HfMn2Ni9 (space group P4/mmm) | PBEsol | conventional cell volume (Z = 1): 136.2 Å³